[r2SCAN+U] K3LiNiO4 [C2/c]: unit-cell volume = 546.1 Å³, number of atoms in the cell = 36
[PBE] HfNb2C3 [C2/m]: unit-cell volume = 279.5 Å³, number of atoms in the cell = 24
[PET-OMAD-S (machine-learned potential)] Ca2Bi [I4/mmm]: conventional cell volume = 384.1 Å³, number of formula units Z = 4
[LDA] PuAl3 [Pm-3m]: volume of the conventional unit cell = 72.46 Å³, number of atoms in the cell = 4, volume per atom = 18.12 Å³
[HSE06] Ba2SrGaO [P4/mmm]: unit-cell volume (Z = 1) = 153.1 Å³
[SevenNet-l3i5 (machine-learned potential)] tantalum disulphide [P21/c]: volume of the conventional unit cell = 237.9 Å³, number of atoms in the cell = 12
[PBEsol] SrMg2P2O8 [P-3]: unit cell volume = 185.9 Å³, number of atoms in the cell = 13
[r2SCAN+U] CuCoScF7 [P21/c]: volume of the unit cell = 985.6 Å³, number of formula units Z = 8, volume per atom = 12.32 Å³
[revPBE] hexagonal Sc3In [P63/mmc]: conventional cell volume (Z = 2) = 191.2 Å³
[PBEsol] hafnium metal [Ibam]: unit cell volume (12 atoms) = 262.2 Å³
[rev-vdW-DF2] Y4C2Cl [R-3m]: unit cell volume (hexagonal axes, Z = 3) = 434.3 Å³, volume per atom = 20.68 Å³
[r2SCAN] PdAl2 [Fm-3m]: unit cell volume = 205.1 Å³, number of formula units Z = 4, volume per atom = 17.09 Å³
[r2SCAN] Sc2ZnO4 [R3m]: unit cell volume (hexagonal axes, Z = 3) = 256.6 Å³, volume per atom = 12.22 Å³
[vdW-DF-cx] ilmenite-type TlSbO3 [R-3]: unit cell volume (hexagonal axes, Z = 6) = 530.7 Å³
[PBEsol] Cs3AuBr2 [I4/mmm]: unit cell volume = 551.0 Å³, number of formula units Z = 2
[PBEsol] LaVNO [P4/mmm]: unit cell volume (Z = 1) = 56.92 Å³